Computed values

Crystal & Symmetry & Method & Cell volume (Z = 4) [Å³] \\
\hline
Pd$_{5}$Si & No. 12 & PBEsol & 341.0 \\